## RbKH2Cl4 (I422)
DFT (r2SCAN) results
cell volume V (16 atoms): 399.6 Å³
volume per atom: 24.98 Å³

## Co3Cu (P-6m2)
DFT-PBEsol results
conventional cell volume (Z = 1): 42.30 Å³

## ZnSiN2 (I-42d)
DFT (r2SCAN) results
cell volume: 163.7 Å³
number of formula units Z: 4
volume per atom: 10.23 Å³

## Hf3Zr2Rh3 (Immm)
DFT (r2SCAN) results
unit-cell volume: 293.9 Å³
number of atoms in the cell: 16

## Sc4Ag2ZnAl (R-3m)
DFT (r2SCAN) results
unit cell volume (hexagonal axes): 470.1 Å³
number of formula units Z: 3

## Li8HfO6 (R-3)
PET-OMat-S (machine-learned potential) results
unit cell volume (hexagonal axes, 45 atoms): 404.0 Å³

## ZnSbP (P3m1)
MACE-MPA-0 (machine-learned potential) results
cell volume (3 atoms): 62.38 Å³

## Ga4In2As5Sb (P3m1)
PET-MAD-S 1.6 (machine-learned potential) results
unit cell volume (12 atoms): 307.8 Å³

## Be3Al2Si6O18 (P6/mcc)
DFT (LDA) results
volume of the unit cell (Z = 2): 666.4 Å³
volume per atom: 11.49 Å³

## Al2Te2S (P21/c)
r²SCAN+rVV10 results
unit cell volume (20 atoms): 575.0 Å³

## Ta2Ag3Pd (Pm)
DFT-PBEsol results
cell volume (Z = 1): 97.97 Å³
volume per atom: 16.33 Å³

## rock-salt TaC (Fm-3m)
r²SCAN+D3 results
volume of the unit cell (8 atoms): 88.00 Å³

## CsIBr6 (C2/m)
hybrid DFT (HSE06) results
remark: doubtful: it relaxed to a cell whose proportions differ from the given one's by over 8%
unit cell volume: 715.5 Å³
number of atoms in the cell: 16
volume per atom: 44.72 Å³

## CoAu2Te5 (P21/m)
r²SCAN+rVV10 results
unit cell volume: 798.7 Å³
number of formula units Z: 4

## Mg2NbPd3 (P4/mmm)
hybrid DFT (HSE06) results
conventional cell volume: 94.39 Å³
number of atoms in the cell: 6

## RbNa2LiSc4O8 (R-3m)
hybrid DFT (HSE06) results
volume of the unit cell (hexagonal axes): 575.5 Å³
number of formula units Z: 3

## Co4Ru2NiPdCu6 (Amm2)
MACE-MPA-0 (machine-learned potential) results
unit cell volume: 342.1 Å³
number of formula units Z: 2

## Sr4Ag3Ge (Pmm2)
DFT (r2SCAN) results
volume of the unit cell (8 atoms): 249.8 Å³

## RbC8 (P6/mmm)
DFT (r2SCAN) results
cell volume V (Z = 1): 121.4 Å³

## SnSiO4 (P21)
SevenNet-l3i5 (machine-learned potential) results
unit cell volume: 201.0 Å³
number of formula units Z: 2

## Sb4(AsN2)(N3)11 (P1)
r²SCAN+rVV10 results
volume of the unit cell: 584.8 Å³
number of formula units Z: 1
volume per atom: 14.62 Å³

## Tl2CoCrF7 (Imma)
PBE+U results
unit cell volume: 715.4 Å³
number of formula units Z: 4

## HfZrSi2O8 (P-42m)
SevenNet-l3i5 (machine-learned potential) results
unit cell volume: 125.6 Å³
number of atoms in the cell: 12
volume per atom: 10.46 Å³

## TaNbBi2P2 (Pm)
SevenNet-l3i5 (machine-learned potential) results
remark: doubtful: it relaxed to a cell whose proportions differ from the given one's by over 8%
unit-cell volume: 253.3 Å³
number of formula units Z: 2